Computed values

* NiBe2Yb2Si2O10 (P2_1/c): r2SCAN+U beryllium electric field gradient (Vzz) -0.36 ×10²¹ V/m², EFG asymmetry (Be) 0.17, absolute value of eQV_zz/h at the beryllium nucleus 0.467 MHz, highest zero-field quadrupole resonance frequency of the Be nuclei 0.234 MHz, nickel electric field gradient (Vzz) -7.69 ×10²¹ V/m², EFG asymmetry (Ni) 0.35
* ZnAuCa3 (C2/m): DFT (r2SCAN) zinc electric field gradient (Vzz) 4.89 ×10²¹ V/m², EFG asymmetry (Zn) 0.10, absolute value of eQV_zz/h at the zinc nucleus 14.4 MHz, highest zero-field quadrupole resonance frequency of the Zn nuclei 4.32 MHz
* Cu6Sr2As3 (P-62m): DFT (r2SCAN) strontium electric field gradient (Vzz) -0.35 ×10²¹ V/m², EFG asymmetry (Sr) 0.00, absolute value of eQV_zz/h at the strontium nucleus 2.57 MHz, highest zero-field quadrupole resonance frequency of the Sr nuclei 0.428 MHz, arsenic electric field gradient (Vzz) 5.55 ×10²¹ V/m², EFG asymmetry (As) 0.20